Calculated properties

[PBE] Ti2Pd2AlP (R3m, No. 160): conventional cell volume (hexagonal axes, 18 atoms) = 309.9 Å³
[revTPSS] YB6 (Pm-3m): volume of the unit cell (7 atoms) = 68.05 Å³
[r2SCAN+rVV10] Au3Bi2Sb2 (C2/m, No. 12): unit cell volume = 361.3 Å³, number of atoms in the cell = 14, volume per atom = 25.81 Å³
[PBEsol] Sc4AlC2Sb (P-6m2, No. 187): volume of the unit cell (Z = 1) = 138.9 Å³
[r²SCAN] SnC (P63mc, No. 186): unit-cell volume = 193.2 Å³, number of formula units Z = 6
[r²SCAN] MgPtSi (P-62m): volume of the conventional unit cell (9 atoms) = 141.6 Å³
[LDA] ordered Si0.5Sn0.5 (Fm-3m, No. 225): unit-cell volume = 172.4 Å³, number of atoms in the cell = 8
[EAM (force field)] WPb2 (P6222, No. 180) (remark: doubtful: it relaxed to a cell whose proportions differ from the given one's by over 8%): volume of the conventional unit cell (Z = 3) = 233.5 Å³
[RPBE+D3] LiBiO3 (R-3c, No. 167): volume of the unit cell (hexagonal axes, 30 atoms) = 372.0 Å³, volume per atom = 12.40 Å³
[LDA] Cs3H2F (I4/mmm, No. 139): volume of the conventional unit cell = 318.9 Å³, number of formula units Z = 2
[PBEsol+D3] body-centered tetragonal In: unit cell volume (2 atoms) = 49.11 Å³
[r²SCAN] Mg6Cu2Pd (P-3m1, No. 164): unit cell volume (Z = 1) = 156.6 Å³